Simulation summary

| Formula | Symmetry | Method | Result |
|---|---|---|---|
| ErPaV₂O₈ (erbium protactinium vanadium oxide) | I4̄, No. 82 | r²SCAN | absolute local spin moment on V with SOC included and 4f moments omitted 0.70 μB; total ms (with SOC, excl. 4f) 1.99 μB per formula unit |
| Dy₂Cu(SO₄)₂(TeO₃)₂ | P1̄, No. 2 | r²SCAN+U | absolute local spin moment on Cu with SOC included and 4f moments omitted 0.75 μB |